Computed values

## monoclinic NaLaPdO3 (#12)
r²SCAN results
conventional cell volume (24 atoms): 339.8 Å³

## monoclinic ordered CdPbAs0.5PSb0.5 (#5)
r²SCAN results
conventional cell volume: 479.3 Å³
number of atoms in the cell: 16

## Ruddlesden-Popper Ba2PbO4 (I4/mmm)
r2SCAN+rVV10 results
conventional cell volume (14 atoms): 245.4 Å³
volume per atom: 17.53 Å³

## monoclinic HfTiW2As4 (#8)
GGA-PBEsol results
conventional cell volume: 543.0 Å³
number of formula units Z: 4

## orthorhombic La4AuGaN (#63)
r²SCAN results
conventional cell volume: 779.8 Å³
number of formula units Z: 4
volume per atom: 27.85 Å³

## hexagonal LiCaP (#194)
r²SCAN results
conventional cell volume (6 atoms): 115.7 Å³
volume per atom: 19.28 Å³

## rhombohedral NaNiAsO4 (#148)
GGA-PBEsol results
conventional cell volume (hexagonal axes): 556.5 Å³
number of atoms in the cell: 42

## hexagonal Mn3Fe3Pb2 (#187)
LDA results
conventional cell volume: 108.9 Å³
number of formula units Z: 1

## MgHg2Zn2Te5 (C222)
GGA-PBEsol results
remark: doubtful: it relaxed to a cell whose proportions differ from the given one's by over 8%
conventional cell volume: 1264 Å³
number of formula units Z: 4

## orthorhombic Hf3InN (#47)
WC results
conventional cell volume (5 atoms): 88.37 Å³

## cubic Li2LaRh (#225)
r2SCANh results
conventional cell volume (Z = 4): 285.4 Å³

## SiSn (Ama2)
LDA results
conventional cell volume: 413.2 Å³
number of atoms in the cell: 16
volume per atom: 25.82 Å³

## hexagonal NbCuAg (#194)
GGA-PBEsol results
conventional cell volume: 89.82 Å³
number of atoms in the cell: 6

## tetragonal Li2EuGeS4 (#121)
r²SCAN results
conventional cell volume (Z = 2): 327.5 Å³
volume per atom: 20.47 Å³

## tetragonal CaNi2GeSb (#107)
r²SCAN results
conventional cell volume: 182.2 Å³
number of atoms in the cell: 10

## AgZrPO5 (C2/c)
r²SCAN results
conventional cell volume (Z = 4): 425.7 Å³

## AgHg2GaTe4 (Pmn21)
HSE06+D3 results
conventional cell volume (Z = 2): 499.7 Å³

## rhombohedral InSbO2 (#166)
optB86b-vdW results
conventional cell volume (hexagonal axes): 195.0 Å³
number of formula units Z: 3
volume per atom: 16.25 Å³

## monoclinic C10H6In2F4N4 (#12)
HSE06+D3 results
conventional cell volume: 674.5 Å³
number of formula units Z: 2

## monoclinic BeHgZn2Te4 (#5)
GGA-PBEsol results
conventional cell volume (Z = 4): 893.0 Å³

## cubic Cd3GeN (#221)
HSE results
conventional cell volume: 95.06 Å³
number of atoms in the cell: 5
volume per atom: 19.01 Å³

## monoclinic In4Al3P6Bi (#8)
PET-MAD-S 1.6 (machine-learned potential) results
conventional cell volume (Z = 2): 693.3 Å³
volume per atom: 24.76 Å³

## Ga7N2P5 (I-4m2)
LAK results
conventional cell volume: 505.0 Å³
number of atoms in the cell: 28

## monoclinic In5Ga3P8 (#5)
AM05 results
conventional cell volume: 733.8 Å³
number of formula units Z: 2

## Fr4CuBr3 (Cmmm)
HSE results
conventional cell volume (16 atoms): 852.9 Å³

## monoclinic C2H6Cd (#14)
rVV10 results
conventional cell volume (Z = 4): 371.2 Å³

## hexagonal Ta2N (#194)
revTPSS results
conventional cell volume: 79.96 Å³
number of formula units Z: 2
volume per atom: 13.33 Å³

## tetragonal Ta8Cr (#139)
r²SCAN results
conventional cell volume: 312.2 Å³
number of formula units Z: 2

## trigonal SrFe2O6 (#162)
PBEsol+U results
conventional cell volume (9 atoms): 111.8 Å³

## Zr2Ta2SiGe (Imma)
GGA-PBEsol results
conventional cell volume (24 atoms): 431.5 Å³

## cubic V3RuN (#221)
GGA-PBEsol results
conventional cell volume: 57.95 Å³
number of formula units Z: 1

## tetragonal Ca2Ga2SiO6(OH)2 (#121)
r2SCAN+rVV10 results
conventional cell volume: 703.2 Å³
number of atoms in the cell: 60